First-principles data

Within SOGGA11, CuAg₃In₂ (No. 10) is found to have a unit cell volume (6 atoms) of 115.6 Å³.
Within r2SCAN+U+rVV10, Mn₂OI₂ (No. 139) is found to have a unit cell volume of 249.8 Å³, a number of formula units Z of 2 and a volume per atom of 24.98 Å³.